CuSO4 (space group Pban)
functional: r2SCAN+rVV10 shifted to the HSE06 gap
lowest photon energy with direct absorption coefficient α_dir ≥ 1 μm⁻¹: 3.46 eV
theoretical onset energy in excess of the band gap Eg: 0.12 eV
lowest photon energy with direct absorption coefficient α_dir ≥ 10 μm⁻¹: 3.55 eV
589 nm absorption coefficient due to k-conserving transitions: 0.00 per μm
maximum theoretical PV efficiency for a 0.5-micrometer-thick absorber (direct absorption only): 1.4 %